Calculated properties

When CdCu2GeTeSe3 in Cm is calculated with hybrid DFT (HSE06), the calculated smallest direct band-gap energy E_g,dir is 0.76 eV and the calculated E_g (with SOC) is 0.64 eV.
When electrons in K2SiO2(NH2)2 in P21/c is calculated with HSE06+SOC, the S (300 K, doping 1e+18 cm⁻³) is -398 μV K⁻¹, the S (300 K, doping 1e+19 cm⁻³) is -207 μV K⁻¹ and the S (300 K, doping 1e+20 cm⁻³) is -65 μV K⁻¹.
We ran r2SCAN+rVV10 shifted to the HSE06 gap on AgBaSeBr in R-3m and found that its calculated energy difference ΔE (absorption onset minus band gap) is 0.01 eV, its photon energy at which the direct absorption coefficient reaches 10 μm⁻¹ is 3.41 eV, its α_dir(589 nm) is 0.00 per μm and its ideal solar conversion efficiency of a 0.5 micron thick PV cell without phonon-assisted absorption is 12.3 %.
We ran r2SCAN+rVV10 shifted to the HSE06 gap on NbSeSCl2 in P-1 and found that its calculated energy difference ΔE (absorption onset minus band gap) is 0.24 eV, its photon energy at which the direct absorption coefficient reaches 10 μm⁻¹ is 3.47 eV, its α_dir(589 nm) is 0.00 per μm and its ideal solar conversion efficiency of a 0.5 micron thick PV cell without phonon-assisted absorption is 10.6 %.
When Ga2Co4MnV in R-3m (under biaxial strain of +3% in the (0001) plane, other dimensions fixed) is calculated with PET-OMat-S (machine-learned potential), the E_strain is 25.45 meV atom⁻¹ and the half-trace of the in-plane stress tensor (compression negative) is 10.61 GPa.
When ReCeBa2O6 in C2/m is calculated with r2SCAN+U, the formation enthalpy is -3.0 eV per atom.
When MgTi3Zn4 in Pmmm is calculated with DFT (r2SCAN), the log-log slope of magnetic moment versus volume is 2.24 and the incompressibility K is 102 GPa.
We ran DFT (LDA) on RuSi in Pnma (at the lattice parameters of PtSi) and found that its DOS near E_F (about ±0.2 eV) is 0.902 states/eV per atom.
We ran DFT (r2SCAN) on the (001) surface of MoSi in P4/nmm and found that its surface energy is 2.3 J/m2.
We ran r2SCAN+rVV10 on Ba6P3N in R-3 and found that its elastic constant C11 is 51.9 GPa, its elastic constant C12 is 25.9 GPa, its elastic constant C13 is 23.1 GPa, its elastic constant C33 is 25.3 GPa, its elastic constant C44 is 9.7 GPa and its elastic constant C14 is -2.5 GPa.
When In2CaTe4 in I422 (T = 300 K) is calculated with r2SCAN+rVV10, the lattice thermal conductivity κ_L in the a direction is 0.41 W/m·K, the b-axis lattice thermal conductivity is 0.41 W/m·K and the lattice thermal conductivity along [001] is 1.1 W/m·K.
We ran DFT (r2SCAN) on OsCeRa2O6 in Fm-3m and found that its minimum Os–O interatomic distance is 2.00 Å, its minimum Ce–O interatomic distance is 2.27 Å and its minimum Ra–O interatomic distance is 3.02 Å.
We ran DFT (r2SCAN) on Ta5Sr5O17 in Pnnm (remark: has imaginary modes; without LO-TO splitting) and found that its maximum zone-center phonon frequency (no LO-TO splitting) is 852 1/cm.
When Sn2Mg2As3P in C2 is calculated with DFT (r2SCAN) (remark: signs depend on the cell's orientation), the d16 (SHG) is 72.1 pm/V, the d23 (SHG) is -66.5 pm/V, the d14 (SHG) is -57.4 pm/V and the d22 (SHG) is -0.29 pm/V.
When IrMg3O6 in R-3 is calculated with DFT (r2SCAN), the crystallographic density D_x is 5.54 g cm⁻³, the ΔE vs. competing phases is 27 meV atom⁻¹ and the cohesion energy is 5.00 eV per atom.
When Pb3MgS3Se in R3m (biaxial ε_∥ = +4.5%, (0001) plane) is calculated with BLYP, the E_strain is 25.74 meV atom⁻¹ and the half-trace of the in-plane stress tensor (compression negative) is 3.176 GPa.
When Na vacancy in Na2UF8 in I4/mmm is calculated with r2SCAN with HSE06 band edges, the (+/0) donor level below the conduction band is 4.18 eV, the (0/-) acceptor level above the valence band is 1.42 eV and the (0/-) acceptor level below the conduction band is 3.25 eV.
We ran DFT (r2SCAN) on SrPdAgAs2 in P4/nmm and found that its wavelength of the reflectance dip is 500 nm and its reflectance at the local minimum of the reflection spectrum is 25 %.
We ran hybrid DFT (HSE06) on Cu2BiAgF8(001) surface in I422 (a half layer of Cu termination above 4 F, from the bulk band edges) and found that its surface IP is 7.9 eV.
When the (001) surface of SbP5 in P21/m (10.8 Å film) is calculated with PBEsol+D3(BJ), the surface IP is 4.7 eV.
We ran r2SCAN with HSE06 band edges on interstitial Bi in YBiO4 in P2/c (in equilibrium with the phases into which the crystal would decompose) (remark: further charges may be stable) and found that its formation energy at the VBM for charge state +5 is -3.08 eV, its formation energy at the VBM for charge state +4 is -1.75 eV, its formation energy at the VBM for charge state +2 is 1.58 eV and its formation energy at the VBM for charge state +1 is 3.42 eV.
When PbTl2Rb2Br6 in C2/m is calculated with r2SCAN+rVV10, the centroid of the occupied Pb 6s PDOS (E_VBM = 0) is -6.51 eV, the per-atom electron population of the occupied Pb(6p) states is 1.4, the per-atom electron population of the occupied Br(4p) states is 5.5 and the centroid of the occupied Br 4p PDOS (E_VBM = 0) is -1.57 eV.
When Ge21Se46S33 glass (at.%) is calculated with r2SCAN with HSE06's shift (remark: a learned potential made the glass; this method failed a lab check: Tauc gap, between like materials), the calculated band gap energy by the Tauc method is 1.971 eV.
We ran r2SCAN+rVV10 on La5C2I9 in P-1 and found that its centroid of the occupied I 5p PDOS (E_VBM = 0) is -3.23 eV.